formula & symmetry & case & method & result \\
\hline
γ-TiCu & P4/nmm & +0.75% shear strain between [110] and [001] & r2SCAN meta-GGA & mean nearest-neighbour (NN) spacing 2.570 Å; shortest bond length from Ti to its first coordination sphere 2.612 Å; maximum first-shell Ti–neighbour separation r_max 3.147 Å \\
Hf3Se & Cmcm & (010) surface, 10.2 Å film & r2SCAN meta-GGA & mean nearest-neighbour (NN) spacing 2.766 Å; z_max − z_min of the slab's atomic positions 8.659 Å; minimum interatomic distance 2.697 Å \\